Computed values

AlB5N5P (P3m1) by PBE+D3(BJ) -> volume of the unit cell 119.0 Å³, number of formula units Z 1